* Sc2O2S in P6_3/mmc, No. 194: GW (G0W0@HSE06) computed energy band gap 4.1 eV
* α-Al2O3 in R-3c, No. 167, Mg incorporated on the Al sublattice: HSE06 (remark: further charges may be stable) charge-state transition level (1+/0) referenced to the VBM 0.40 eV, charge-state transition level (1+/0) under the CBM 7.69 eV, charge-state transition level (0/1-) referenced to the VBM 0.72 eV, charge-state transition level (0/1-) under the CBM 7.38 eV [experiment: Al2O3 (sapphire, R-3c): defect level above the valence band = 0.7 eV (single crystal, for Mg, 220 to 300 K, acceptor, thermal energy to free trapped hole, compensated crystals after UV excitation, thermal recombination kinetics)]
* Pt9WMg2 in P4/mmm, No. 123: r2SCAN interband contribution to ε2 at 3 eV 20, interband contribution to ε2 at 5 eV 5.9
* L12 FePd3 in Pm-3m, at 7.5 GPa: HSE06 average DOS within approximately ±0.2 eV of the Fermi level 0.351 states/eV per atom, spin polarisation in the vicinity of the Fermi level -37.45 %, maximum local spin moment 3.818 Bohr magnetons [experiment: FePd3 (Cu3Au type, Pm-3m) at ambient pressure: ordered moment = 3.1 μB (for Fe, atomically ordered, neutron diffraction)]
* GaAs, O incorporated on the As sublattice adjacent to a Ga vacancy defect: HSE06 (remark: the host may rearrange around O_As(-1); v_Ga can rearrange into a lower defect) E_bind (Fermi level at the conduction band minimum, energy released on pairing) 1.26 eV
* Ti4N3 in I4/mmm, No. 139: r2SCAN R(450 nm) 57 %, R(550 nm) 57 %, R(633 nm) 57 %, R(650 nm) 59 %
* Cu2As2O7 in C2/m, No. 12, ε_[001] = +0.8%, uniaxial: PET-OMat-S (machine-learned potential) strain energy 0.115 meV/atom, applied uniaxial stress (σ > 0 for tension) 0.364 GPa
* Sn4Pt4Ca3 in I-43m, No. 217: r2SCAN density of states at the Fermi level with spin-orbit coupling 0.48 per eV per atom
* Mn3Si in Pm-3n, (221) surface: r2SCAN surface formation energy 1.5 J/m²
* Hf2CaSrO6 in Pmc2_1, No. 26: r2SCAN (remark: signs depend on the cell's orientation) Pockels coefficient r51 0.86 pm/V, Pockels coefficient r13 0.34 pm/V, Pockels coefficient r42 0.29 pm/V, Pockels coefficient r23 0.28 pm/V, Pockels coefficient r33 0.25 pm/V
* Na2NiPoO6 in P-31c: r2SCAN+U atomic volume 12 Å³ per atom
* SbOF3 in Immm: r2SCAN+rVV10 mh* along a 1.9 m_e
* Mg7S2Se3Te2 in R3m, No. 160, (0001) in-plane biaxial strain of -1%: PBEsol strain perpendicular to the (0001) plane 0.808 %
* glassy silicon aluminum yttrium oxynitride (Si0.54Al0.24Y0.22O1.64N0.086): r2SCAN+rVV10 (remark: a learned potential made the glass) material density 3.158 g/cm3, elastic modulus 89.1 GPa, cation coordination number (mean) 4.59, average bond distance 1.883 Å, E_form -3.11 eV/atom
* Cd4Mg3ZnS2Te6 in Cm, +4.5% shear strain between [010] and [100]: vdW-DF-C09 mh* (harmonic average over directions) 0.308 m_e
* TcY8Si7O28 in P1, No. 1: r2SCAN shear modulus of elasticity 58 GPa, Young's modulus E 153 GPa